crystal & space group & method & remark & formation energy referenced to the Amm2 phases of Sn$_{5}$Si$_{3}$ and Pb$_{5}$Si$_{3}$ [meV atom⁻¹] \\
\hline
Sn2Pb3Si3 & Amm2 & r2SCAN & doubtful: the cell and its end members may not have kept one structure & 41.41 \\